{"compound": "Sr₂GaNbO₆", "space_group": "I4/m", "method": "r²SCAN", "volume [Å³ per atom]": 12}
{"compound": "Sr₂I₃Br", "space_group": "P2₁", "method": "r²SCAN", "electronic permittivity": 3.59}